Calculated properties

At the r2SCAN+SOC level, Bi2ZnO4 (space group C2/m) shows a VB spin splitting of 0.00 meV, a linear-in-k valence-band spin-splitting parameter of 0.00 eV Å, a CB spin splitting of 0.00 meV and a spin-splitting parameter α of the conduction band of 0.00 eV Å.
At the r2SCAN+SOC level, Na6HCl5 (space group C2/m) shows a VB spin splitting of 0.00 meV, a linear-in-k valence-band spin-splitting parameter of 0.00 eV Å, a CB spin splitting of 0.00 meV and a spin-splitting parameter α of the conduction band of 0.00 eV Å.
According to r2SCAN+SOC, Ag2Al2Te3S (space group C2) has a VB spin splitting of 13 meV, a linear-in-k valence-band spin-splitting parameter of 0.36 eV Å, a CB spin splitting of 0.00 meV and a spin-splitting parameter α of the conduction band of 0.13 eV Å.
At the r2SCAN+SOC level, C12H8N2O6U (space group Cc) shows a VB spin splitting of 14 meV and a CB spin splitting of 8 meV.
At the r2SCAN+SOC level, SrV2O2F8 (space group C2/m) shows a VB spin splitting of 0.00 meV, a linear-in-k valence-band spin-splitting parameter of 0.00 eV Å, a CB spin splitting of 0.00 meV and a spin-splitting parameter α of the conduction band of 0.00 eV Å.
At the r2SCAN+SOC level, PaOSBr (space group R3m) shows a VB spin splitting of 0.00 meV and a CB spin splitting of 200 meV.
According to r2SCAN+SOC, Cs2Ca2InCl7 (space group I4/mmm) has a VB spin splitting of 0.00 meV, a linear-in-k valence-band spin-splitting parameter of 0.00 eV Å, a CB spin splitting of 0.00 meV and a spin-splitting parameter α of the conduction band of 0.00 eV Å.
At the r2SCAN+SOC level, C26H26N2S4 (space group P1) shows a VB spin splitting of 0.00 meV and a CB spin splitting of 0.00 meV.